{"formula": "rhombohedral BiNi2InO6", "sg": "R3", "xc": "r²SCAN", "enthalpy of formation [eV per atom]": -1.27}
{"formula": "monoclinic RhBiP", "sg": "P21/c", "xc": "r²SCAN", "electric field gradient V_zz at P [×10²¹ V/m²]": -5.08, "phosphorus electric field gradient (EFG) asymmetry parameter": 0.40}
{"formula": "NbPd2Se3", "sg": "P21/m", "xc": "r2SCAN+rVV10", "electronic density of states at the Fermi level N(E_F) [per eV per atom]": 0.56}
{"formula": "trigonal HfMo3Se2Te6", "sg": "P3m1", "case": "chlorine at the tellurium position (site 5 of 6), 1 in 24", "xc": "rVV10", "near-Fermi-level density of states (DOS, window half-width ≈ 0.4 eV) [states/eV per atom]": 0.416}
{"formula": "tetragonal Sr2MnO3F", "sg": "P4/nmm", "case": "at 300 K", "xc": "r2SCAN+U", "a-axis lattice thermal conductivity [W/(m K)]": 3.6, "lattice thermal conductivity κ_l in the b direction [W/(m K)]": 3.6, "phonon thermal conductivity parallel to c [W/(m K)]": 1.7}
{"formula": "monoclinic SmCoB5O10", "sg": "P21/c", "xc": "r2SCAN+U", "K_0 [GPa]": 165}
{"formula": "triclinic Na2AgSnCl8", "sg": "P-1", "xc": "r2SCAN+rVV10", "ΔE_hull [meV/atom]": 47, "E_coh per atom [eV per atom]": 2.96, "density ρ [g/cm³]": 3.08, "formation energy with SOC [eV per atom]": -1.343}
{"formula": "tetragonal ScGeSbO6", "sg": "P42nm", "case": "at 600 K", "xc": "r²SCAN", "frequency ω at which the normalized cumulative κ_L reaches 50% [cm-1]": 95, "frequency ω at which the normalized cumulative κ_L reaches 90% [cm-1]": 262}
{"formula": "orthorhombic V4P3", "sg": "Cmcm", "xc": "r²SCAN", "stiffness matrix element C44 [GPa]": 105, "stiffness matrix element C55 [GPa]": 130, "stiffness matrix element C66 [GPa]": 137}
{"formula": "monoclinic Ca6TeSe5", "sg": "C2/m", "case": "at 300 K", "xc": "r2SCAN+rVV10", "phonon frequency at 50% of cumulative κ_lat (grain size 100 nm) [cm-1]": 79, "phonon frequency at 90% of cumulative κ_lat (grain size 100 nm) [cm-1]": 132}
{"formula": "orthorhombic TiPt", "sg": "Cmcm", "xc": "r²SCAN", "computed VBM–CBM gap [eV]": 0.00}
{"formula": "monoclinic C14H15N3O", "sg": "P21", "xc": "r2SCAN+rVV10", "linear pressure coefficient of E_g [meV/GPa]": -145, "computed slope of E_g versus the natural logarithm of volume [eV]": 1.86, "computed direct band gap deformation potential ∂E_g,dir/∂ln V [eV]": 1.86, "bulk modulus (K) [GPa]": 12.8}